According to r2SCAN+U, rhombohedral La2ZnCoO6 (R-3, No. 148) has a conventional cell volume (hexagonal axes) of 348.0 Å³, a number of formula units Z of 3 and a volume per atom of 11.60 Å³.
According to PBEsol, trigonal PbBe7S5Se3 (P3m1, No. 156) has a unit cell volume of 269.6 Å³ and a number of formula units Z of 1.
According to PET-OMat-S (machine-learned potential), tetragonal AuNiO2 (P-4m2, No. 115) has a volume of the unit cell of 103.6 Å³ and a number of atoms in the cell of 8.
According to PBEsol, tetragonal Cr3Re4 (I4/mmm, No. 139) has a unit cell volume of 184.3 Å³, a number of atoms in the cell of 14 and a volume per atom of 13.16 Å³.
At the optB86b-vdW level, BPN2F2 (Pc) shows a unit cell volume of 128.6 Å³, a number of formula units Z of 2 and a volume per atom of 10.72 Å³.
According to r2SCAN, monoclinic Hf3ZrO2 (C2/m, No. 12) has a volume of the unit cell of 369.7 Å³ and a number of formula units Z of 4.
According to r2SCAN+D4, dehydroxylated pyrophyllite (Al2Si4O11) (P-1, No. 2) has a unit-cell volume (17 atoms) of 217.8 Å³.
According to r2SCAN+rVV10, orthorhombic K2NaScBi2 (Ibam, No. 72) has a unit cell volume of 857.3 Å³ and a number of formula units Z of 4.
At the r2SCAN level, hexagonal La3Ge5 (P-62c, No. 190) shows a unit-cell volume (16 atoms) of 397.9 Å³ and a volume per atom of 24.87 Å³.
According to HSE06, orthorhombic TiPt5 (Cmmm, No. 65) has a volume of the conventional unit cell of 180.0 Å³ and a number of formula units Z of 2.
At the rev-vdW-DF2 level, monoclinic AsFBr2 (Cm, No. 8) shows a conventional cell volume of 219.5 Å³ and a number of atoms in the cell of 8.
At the r2SCAN+rVV10 level, ThZrSb (I4/mmm) shows a unit cell volume of 322.0 Å³ and a number of formula units Z of 4.